First-principles data

Crystal & Symmetry & Method & Result \\
\hline
C₁₂H₈Cl₂N₂ & P2₁/c & r2SCAN+rVV10 & E_hull 385 meV/atom; E_coh per atom 5.11 eV atom⁻¹; density 1.64 g/cc \\
Cr2PtN & Pmmn & r²SCAN & NN Cr–N separation 2.00 Å; NN Cr–Pt separation 2.61 Å \\